Q: What does PBEsol give for tetragonal Ti<sub>3</sub>Au (space group I4/mmm)?
A: The product of resistivity and electron mean free path along the c direction is 13.14 10⁻¹⁶ Ω m².

Q: What does PET-OMat-S (machine-learned potential) give for tetragonal LaPtPdGa<sub>2</sub> (space group P4/nmm)?
A: The Hill shear modulus is 11.95 GPa, the polycrystalline Young's modulus (Hill) is 34.55 GPa, the single-crystal elastic constant C11 is 140.4 GPa, the single-crystal elastic constant C12 is 73.72 GPa, the single-crystal elastic constant C13 is 96.89 GPa and the single-crystal elastic constant C33 is 129.1 GPa.